Simulation summary

Formula & Space group & Method & Magnetic moment [μB per formula unit] \\
\hline
CuSi2N3 & Cmc21 & HSE06 hybrid DFT & 0.00 \\